DFT results

Al5P2Sb3 (R3m, #160), (11-20) slab, 8.3 Å thick film
functional: DFT-r2SCAN
E_surf: 0.61 J/m²

In4Ga5 (I4/mmm, #139)
functional: DFT-r2SCAN
spectral reflectance R(λ) at 450 nm: 91 %
spectral reflectance R(λ) at 550 nm: 91 %
spectral reflectance R(λ) at 633 nm: 90 %
spectral reflectance R(λ) at 650 nm: 90 %